At the r2SCAN+rVV10 level, NaSr$_{2}$AcS$_{4}$ (#10) shows a computed least direct gap of 2.23 eV and a computed band gap with spin-orbit coupling of 2.22 eV.
At the HSE06 level, Rb$_{2}$ZrCl$_{4}$F$_{2}$ (#12) shows a computed least direct gap of 5.14 eV and a computed band gap with spin-orbit coupling of 5.09 eV.
At the HSE06 level, C11H11N3O2S (P-1) shows a computed least direct gap of 4.35 eV and a computed band gap with spin-orbit coupling of 4.24 eV.
At the HSE06 level, SrAg$_{2}$PbBr$_{6}$ (#148) shows a computed least direct gap of 4.18 eV, a computed band gap with spin-orbit coupling of 3.46 eV and a computed least direct gap with spin-orbit coupling of 3.49 eV.
According to HSE06+D3, Hg$_{3}$SnTe$_{2}$F$_{6}$ (#164) has a computed least direct gap of 3.69 eV, a density of 7.03 g/cm³ and an energy above competing phases of 45 meV/atom.
At the HSE06 level, Rb$_{2}$PbSn$_{2}$S$_{4}$ (#12) shows a computed least direct gap of 1.40 eV, a computed band gap with spin-orbit coupling of 1.24 eV and a computed least direct gap with spin-orbit coupling of 1.30 eV.
According to HSE06, SrNi2V2O8 (R-3) has a computed least direct gap of 4.19 eV.
At the HSE06 level, Mg$_{2}$ZrO$_{4}$ (#12) shows a computed least direct gap of 5.56 eV and a computed band gap with spin-orbit coupling of 5.56 eV.
According to HSE06, BaMgCdF6 (Imma) has a computed least direct gap of 6.65 eV and a computed band gap with spin-orbit coupling of 6.65 eV.
According to HSE06, CsHoSiS4 (P212121) (remark: 4f levels left out) has a computed least direct gap of 3.98 eV.
According to r2SCAN+U, SrCu2O3 (Cmmm) has a computed least direct gap of 1.90 eV.
At the r2SCAN level, Ba2TiNbS6 (R-3m) shows a computed least direct gap of 0.47 eV.